Computed values

| Compound | Space group | Theory | Result |
|---|---|---|---|
| In3AlAs2Sb2 | Cm | PET-OMAD-S (machine-learned potential) | cell volume V 479.0 Å³; number of atoms in the cell 16; volume per atom 29.94 Å³ |
| FeCoB | Fmmm | DFT (PBEsol) | unit cell volume 204.4 Å³; number of atoms in the cell 24 |
| TaNbPd2 | P4/mmm | optB88-vdW | conventional cell volume 65.43 Å³; number of formula units Z 1 |
| CdInSbTe | R3m | PET-OMat-S (machine-learned potential) | volume of the unit cell (hexagonal axes) 439.6 Å³; number of formula units Z 3 |
| Cs4LiAgV2O8 | Cm | DFT (PBEsol) | cell volume (32 atoms) 618.1 Å³ |
| WPt | P4/mmm | DFT (PBE) | conventional cell volume 31.16 Å³; number of atoms in the cell 2 |
| In2SnSe | Fdd2 | DFT (r2SCAN) | cell volume (Z = 8) 1062 Å³; volume per atom 33.18 Å³ |
| CsRb2CdF5 | Immm | DFT (r2SCAN) | volume of the conventional unit cell 375.7 Å³; number of formula units Z 2 |
| Rb2TeO3 | P21/c | DFT (r2SCAN) | unit cell volume 536.4 Å³; number of formula units Z 4; volume per atom 22.35 Å³ |
| CaO2 | I4/mmm | DFT (r2SCAN) | unit cell volume 71.94 Å³; number of atoms in the cell 6 |
| Fr3CsBr4Cl4 | Amm2 | DFT (r2SCAN) | unit cell volume (Z = 2) 1045 Å³ |
| Ni8Ge3Si5 | Cm | DFT (PBEsol) | volume of the conventional unit cell 393.9 Å³; number of formula units Z 2 |